{"compound": "1:2 ordered perovskite barium magnesium niobium oxide", "method": "revPBE", "unit cell volume [Å³]": 214.7, "number of formula units Z": 1, "volume per atom [Å³]": 14.31}